Simulation summary

Ti3CN2 [No. 164] by GFN1-xTB (tight binding) → unit cell volume 56.57 Å³, number of formula units Z 1, volume per atom 9.428 Å³
MnPd2Ga [No. 225] by HSEsol → unit-cell volume 231.1 Å³, number of atoms in the cell 16, volume per atom 14.44 Å³
Ba2La4SO7 [No. 160] by DFT-HSE06 → unit cell volume (hexagonal axes, Z = 3) 903.5 Å³
Rb2AsI5 [No. 107] by DFT-r2SCAN → volume of the unit cell 752.1 Å³, number of formula units Z 2
AgAuAl [No. 65] by DFT-r2SCAN → unit cell volume (Z = 4) 195.5 Å³
Pt3S4Te2 [No. 12] by rev-vdW-DF2 → volume of the conventional unit cell (18 atoms) 401.3 Å³
NaZnSeH [No. 166] by DFT-HSE06 → unit-cell volume (hexagonal axes, Z = 6) 448.4 Å³, volume per atom 18.68 Å³
Fe3Si [No. 221] by DFT-PBE → unit cell volume 45.54 Å³, number of atoms in the cell 4, volume per atom 11.39 Å³
AlTlBi2 [No. 122] by HSE03 → unit cell volume (Z = 4) 581.4 Å³, volume per atom 36.34 Å³
rhombohedral BiAlO3 [No. 161] by DFT-r2SCAN → cell volume V (hexagonal axes, Z = 6) 332.7 Å³
Li2ZrPtSb2 [No. 115] by r2SCAN+rVV10 → conventional cell volume 126.5 Å³, number of formula units Z 1
TiCu2Al [Fm-3m] by DFT (LDA) → unit cell volume 204.3 Å³, number of formula units Z 4
Mo13O33 [No. 1] by r2SCAN+U → conventional cell volume (92 atoms) 1236 Å³
Na2AgAuS2 [P-6m2] by DFT-r2SCAN → cell volume (6 atoms) 123.4 Å³
pyrite-type PtSb2 by SevenNet-0 (machine-learned potential) → unit cell volume 282.6 Å³, number of atoms in the cell 12
NaNi7Mo8O32 [No. 1] by DFT-r2SCAN → cell volume 511.2 Å³, number of formula units Z 1, volume per atom 10.65 Å³